Simulation summary

AgAsMgS3 (space group P213); r²SCAN; total magnetic moment per atom: 0.00 Bohr magnetons per atom
LaBeB3O7 (space group Pc); r²SCAN; total magnetic moment per atom: 0.00 Bohr magnetons per atom
AgSScSe (space group R3m); r2SCAN+rVV10; total magnetic moment per atom: 0.00 Bohr magnetons per atom
HfNb2Ni4Si8Ta (space group I4mm), ferromagnetic; r²SCAN; total magnetic moment per atom: 0.15 Bohr magnetons per atom
C20H28CoNa2O26 (space group P-1); r2SCAN+U+rVV10; total magnetic moment per atom: 0.04 Bohr magnetons per atom
Fe2Pt2V (space group C2/m), ε_[010] = -1%, uniaxial; r²SCAN (remark: doubtful); total magnetic moment per atom: 0.91 Bohr magnetons per atom
H3Mn2Mo2NaO10 (space group C2/m); r2SCAN+U; total magnetic moment per atom: 0.00 Bohr magnetons per atom
Ag2Co2Ru (space group I4mm); HSE03; total magnetic moment per atom: 1.14 Bohr magnetons per atom
FeMgO10Ti4 (space group Amm2); r2SCAN+U; total magnetic moment per atom: 0.00 Bohr magnetons per atom
MoSe8V2Zr (space group P2/m), at a pressure of 1 GPa; rev-vdW-DF2; total magnetic moment per atom: 0.10 Bohr magnetons per atom
Mn2RhS6 (space group C2/m); r2SCAN+rVV10; total magnetic moment per atom: 0.58 Bohr magnetons per atom
V2I3Br (space group C2/m); r2SCAN+U+rVV10; total magnetic moment per atom: 0.00 Bohr magnetons per atom